Computed values

1. tetragonal TiTcO4 (I41md, #109), start: r²SCAN: G₀W₀@r2SCAN splitting of the conduction edge between the spins by G0W0 from r2SCAN 0.00 eV, splitting of the valence edge between the spins by G0W0 from r2SCAN 0.00 eV